At the HSE level, trigonal BaBi2O6 in P-31m, #162 shows a unit-cell volume of 155.8 Å³ and a number of atoms in the cell of 9. At the r²SCAN level, cubic Li2ScGa in Fm-3m, #225 shows a cell volume (16 atoms) of 252.0 Å³.